Calculated properties

Q: What does HSE06 give for spinel CoCr2O4 (space group Fd-3m)?
A: The electronic dielectric constant is 4.70, the refractive index (RI) is 2.17, the birefringence is 0.000, the reflectance R (hν < Eg) is 0.136 and the electronic polarisability is 9.59 Å³ per formula unit.

Q: What does r²SCAN give for In2Ti3Zn (space group P4/mmm)?
A: The B0 is 105 GPa.

Task: estimate the r²SCAN+D3(BJ) result for InSiTe3 (space group P-31m) (biaxially strained by +2.4% in the (0001) plane).
Answer: lowest zone-center optical phonon frequency (negative if imaginary) 36.22 cm-1

Q: What does r²SCAN give for Cr5MgSe8 (space group F-43m)?
A: The magnetic moment per atom is 1.14 μ_B/atom.

Task: estimate the r²SCAN+rVV10 and r²SCAN result for Cd4Se3Te (space group Pmm2).
Answer: Froehlich coupling parameter of the electron polaron 0.339, stabilisation energy of the electron polaron 8.2 meV, polaronic electron mass 0.094 m_0, hole polaron coupling constant (Froehlich alpha) 0.842, Eb (hole polaron) 21 meV and averaged LO-phonon energy ELO 24 meV

Q: What does EAM (force field) give for AgPd (space group P21/m)?
A: The GH is 38.55 GPa, the Young's modulus (Voigt–Reuss–Hill average) is 106.0 GPa, the Hill-averaged Poisson ratio is 0.374, the polycrystalline longitudinal sound velocity is 4.126 km s⁻¹, the shear sound speed (polycrystalline) is 1.850 km s⁻¹ and the Debye temperature (elastic) is 247.6 K.

Task: estimate the r²SCAN result for Co2P (space group Pnma).
Answer: Co 3d contribution to N(EF) in states per eV per Co atom 0.33 and P 3p contribution to N(EF) in states per eV per P atom 0.059

Q: What does r²SCAN give for Cu2NiSi (space group I-4m2)?
A: The Re εr at 633 nm wavelength is -3.5 and the ε2 at 633 nm is 12.

Task: estimate the HSE06 result for Au2MgSe4Si (space group I-42m).
Answer: theoretical electronic band gap 0.86 eV

Q: What does DD-RSH-CAM give for an interstitial hydrogen atom in BeCd4S5 (space group I-4)?
A: The (-1/+1) level relative to the valence band maximum is 2.54 eV and the (-1/+1) level's depth below the conduction band minimum is 0.60 eV.

Task: estimate the r²SCAN result for Bi2Ga2O7Rb2 (space group P-3m1).
Answer: dNN(Ga–O) 1.81 angstrom, dNN(Bi–O) 2.06 angstrom and dNN(Rb–O) 3.04 angstrom

Q: What does r²SCAN+SOC give for Ti2Mo (space group I4/mmm)?
A: The cell volume per atom is 16.4 Å³/atom.

Q: What does r²SCAN give for Cu2RbSeTe (space group I4mm)?
A: The dNN(Cu–Se) is 2.46 angstrom, the dNN(Cu–Te) is 2.61 angstrom and the dNN(Rb–Se) is 3.47 angstrom.

Task: estimate the HSE06+D3 result for BiGeTe3 (space group R-3) (fixed SiBiTe3 cell).
Answer: theoretical electronic band gap 1.00 eV

Q: What does r²SCAN give for La5Al2Sn5 (space group C2/m)?
A: The modulus of rigidity (G) is 29.7 GPa, the Young's modulus is 75.7 GPa, the Poisson's ratio (μ) is 0.28, the mass density is 6.24 g cm⁻³, the bulk modulus of elasticity is 54.5 GPa and the universal elastic anisotropy index is 1.6.

Q: What does r²SCAN give for RhTe4Ti2 (space group C2/m)?
A: The modulus of rigidity (G) is 38.9 GPa, the Young's modulus is 97.7 GPa, the Poisson's ratio (μ) is 0.25, the mass density is 7.12 g cm⁻³, the bulk modulus of elasticity is 65.4 GPa and the universal elastic anisotropy index is 0.52.

Task: estimate the HSE06 result for K2BaUF8 (space group I-4m2).
Answer: maximum absolute local magnetic moment on U (atomic-sphere integration) 1.72 Bohr magnetons

Q: What does r²SCAN give for CaGeSiO5 (space group C2/c)?
A: The per-axis rms displacement of Ca atoms from equilibrium at 298 K is 0.086 angstrom, the per-axis rms displacement of Ge atoms from equilibrium at 298 K is 0.056 angstrom, the per-axis rms displacement of Si atoms from equilibrium at 298 K is 0.056 angstrom and the per-axis rms displacement of O atoms from equilibrium at 298 K is 0.073 angstrom.

Q: What does r²SCAN give for Al2Ni4SnY (space group R-3m)?
A: The single-crystal elastic constant C33 is 98.27 GPa, the single-crystal elastic constant C44 is 30.92 GPa, the Hill-averaged Poisson ratio is 0.320, the polycrystalline longitudinal sound velocity is 4.722 km s⁻¹, the shear sound speed (polycrystalline) is 2.430 km s⁻¹ and the Debye temperature (elastic) is 324.4 K.

Q: What does r²SCAN+U give for Cl6CsNaNp (space group P-31c)?
A: The average net Bader charge per Cs atom is 0.91 e, the average net Bader charge per Na atom is 0.89 e, the average net Bader charge per Np atom is 2.37 e and the average net Bader charge per Cl atom is -0.70 e.

Q: What does r²SCAN+rVV10 give for Ba2GaS5Sn (space group Cmc21)?
A: The number of electrons in occupied 5p states per Ba atom is 6.0, the centroid of the occupied Ba 5p PDOS (EF = 0) is -13.07 eV, the number of electrons in occupied 4s states per Ga atom is 1.0, the centroid of the occupied Ga 4s PDOS (EF = 0) is -8.37 eV, the number of electrons in occupied 4p states per Ga atom is 1.7 and the number of electrons in occupied 5s states per Sn atom is 1.5.

Q: What does r²SCAN give for Sc2NiAg (space group Fm-3m)?
A: The formation energy from the elements is -0.31 eV per atom.

Q: What does r²SCAN+rVV10 with HSE06 band edges give for a Ta2Ni(101)/cubic HfO2(110) stack (remark: this method failed a lab check: a barrier's change between two metals on one substrate)?
A: The Schottky barrier height for electrons is 1.45 eV and the Schottky barrier height for holes is 3.98 eV.

Task: estimate the r²SCAN result for AuCuIn2S4 (space group Fmm2) (300 K).
Answer: median MFP of heat-carrying phonons 35 nm, median phonon group velocity (heat-carrying modes) 1.7 km s⁻¹ and κ-weighted median phonon relaxation time 20 ps